erbium arsenide (100) (Fm-3m) on top of YPt3(100) (Pm-3m) / r²SCAN+rVV10 / work of separation 3.22 J/m² / shortest distance across 2.73 Å / contact potential -1.23 eV
RbMgAuSe2 (Cmme, no. 67) / r²SCAN+rVV10 / quadrupole coupling size (Mg) 6.40 MHz / highest NQR line (Mg) 1.91 MHz / field gradient Vzz (Se) 17.7 ×10²¹ V/m² / field gradient's asymmetry (Se) 0.32
AgZnInF6 (P-31c, no. 163), n-type carriers / HSE06 + spin-orbit coupling / highest power factor over relaxation time (300 K) 2.9 ×10¹⁰ W/(m K² s) / highest power factor over relaxation time (900 K) 16 ×10¹⁰ W/(m K² s)
YCu3Pd4O12 (Im-3, no. 204) / DFT (r2SCAN) / Curie Weiss temperature -19 K
Ca2Fe2O7 (Imma, no. 74), 300 K / r²SCAN+U / median free path (heat carriers) 18 nm / median speed (heat carriers) 4.0 km/s / median lifetime (heat carriers) 3.1 ps
MgGeIrO6 (P-31c) / DFT (r2SCAN) / energy above hull 70 meV/atom / cohesive energy 4.87 eV/atom / density 6.70 g/cm³ / formation energy with spin-orbit coupling -1.571 eV/atom
BaInAlTe4 (P4/nbm, no. 125) / SevenNet-l3i5 (machine-learned potential) / volume 39 Å³ per atom
Ba(NH3)(BH4)2 (Pnma) / DFT (r2SCAN) / mean Bader basin volume (Ba) 25.5 Å³ / mean Bader basin volume (B) 3.6 Å³ / mean Bader basin volume (N) 17.2 Å³ / mean Bader basin volume (H) 8.7 Å³
WC-type ruthenium monoboride, Ru-site W, 1 of 18 replaced / DFT (r2SCAN) / substitution energy 1.1 eV
CaLuHfN3 (P3112, no. 151) / DFT (r2SCAN) / density 9.23 g/cm³ / energy above competing phases 51 meV/atom / cohesive energy 6.37 eV/atom
Gd6NiCl10 (P-1, no. 2) / r²SCAN+rVV10 / magnetic moment 0.0 μB per atom
Ba3Au2In (P4/mmm, no. 123) / DFT (r2SCAN) / mean Bader charge (Ba) 1.19 e / mean Bader charge (Au) -1.22 e / mean Bader charge (In) -1.12 e
cubic Laves phase yttrium dialuminide / DFT (r2SCAN) / reflectance (450 nm) 56 % / reflectance (550 nm) 66 % / reflectance (633 nm) 62 % / reflectance (650 nm) 61 %
PbMn2SnO6 (R3) / r²SCAN+U / magnetic moment 0.8 μB per atom
SrPb2PuO6 (C2/m, no. 12) / r²SCAN shifted to the HSE06 gap / refractive index at long wavelengths 2.15 / electronic permittivity 4.61 / refractive index at 589 nm 2.23 / birefringence at long wavelengths 0.128 / birefringence at 589 nm 0.137 / Abbe number 15
Rb2Na4Co2O5 (P42/mnm, no. 136) / DFT (r2SCAN) / mean spins with what they induce (Co) 2.87 μB
LaPtCuGa2 (P4/nmm, no. 129) / DFT (r2SCAN) / colour CIELAB (L*) 78 / colour CIELAB (a*) 2 / colour CIELAB (b*) 3 / colour CIELAB (C*) 4
Cs2MgGeBr6 (Fm-3m, no. 225) / r²SCAN+rVV10 / formation energy -1.5 eV per atom
KEuSiS4 (P21, no. 4) / revPBE / spin moment of Eu 6.40 μB
CrPd3 (I4/mmm, no. 139) / DFT (r2SCAN) / unscreened plasma energy of free electrons 4.62 eV / least unscreened plasma energy over polarisations 4.13 eV / lowest plasmon 8.15 eV / plasmonic quality −ε1/ε2 at 633 nm 0.63 / sunlight absorbed by an opaque piece 31 % / daylight through a 10 nm film 28 %
SnMo3Se2Te6 (P3m1, no. 156) / hybrid DFT (HSE06) / computed band gap 0.0 eV
C18H24CuN6O6 (P-1, no. 2) / r²SCAN + spin-orbit coupling / orbital moments (spins along [−0.78 1 −0.74], Cu) 0.016 μB / orbital moments (spins along [0.41 1 0.75], Cu) 0.020 μB
Ta4IrSi3 (I4/mcm, no. 140) / DFT (PBEsol) / bulk modulus 235 GPa
InOBr (Pmmn) / r²SCAN+rVV10 / gap slope with pressure -0.4 meV/GPa / computed gap slope with log volume 0.01 eV / computed least direct gap slope with log volume 0.29 eV / hydrostatic bulk modulus 27.8 GPa
Y5BiP4 (R-3m, no. 166) / DFT (r2SCAN) / electrons per atom (filled shells, Y 4d) 1.9 / electrons per atom (filled shells, Bi 6s) 1.6 / band centre from the Fermi level (filled shells, Bi 6s) -10.63 eV / electrons per atom (filled shells, Bi 6p) 3.7 / band centre from the Fermi level (filled shells, Bi 6p) -2.04 eV / electrons per atom (filled shells, P 3p) 4.0
Ca3Al3NbSi2O14 (P321), at 300 K / DFT (r2SCAN) / lattice thermal conductivity (a) 1.7 W/(m K) / lattice thermal conductivity (b) 1.7 W/(m K) / lattice thermal conductivity (c) 2.0 W/(m K)
Na2PtSe2 (Cmc21, no. 36) / DFT (r2SCAN) / mean on site force constant (Na) 28 N/m / mean on site force constant (Pt) 204 N/m / mean on site force constant (Se) 123 N/m
TiIrRhPt (Pmmm, no. 47) / hybrid DFT (HSE06) / computed band gap 0.0 eV
Cs5CuBi2 (R-3m, no. 166) / PET-MAD-S 1.6 (machine-learned potential) / volume 46 Å³ per atom
RbTmO2 (R-3m, no. 166), Tm on the Rb site / r²SCAN with HSE06 band edges (remark: further charges may be stable) / zero phonon line (hole capture at charge +1) 4.24 eV / relaxation energy (hole capture at charge +1) 1.31 eV / mean phonon energy (hole capture at charge +1) 37 meV / lower bound on the Huang Rhys factor (hole capture at charge +1) 35.2 / classical barrier to nonradiative capture (hole capture at charge +1) 1.64 eV / emission peak if radiative (hole capture at charge +1) 2.93 eV
Sc2WO6 (P321, no. 150), 600 K / DFT (r2SCAN) / frequency below which heat is carried (50%) 54 cm-1 / frequency below which heat is carried (90%) 185 cm-1
Zn2AlO2N (Cmc21), interstitial H, in the growth that favours it most / r²SCAN with HSE06 band edges / formation energy with Fermi level in mid gap 0.68 eV